OFR2 gives Na₃AgI₃Br (Pm-3m, No. 221) a volume of the conventional unit cell (8 atoms) of 233.3 Å³ and a volume per atom of 29.16 Å³.
r2SCAN+rVV10 gives TaNbPo4Te2 (Amm2) a volume of the conventional unit cell (16 atoms) of 458.6 Å³.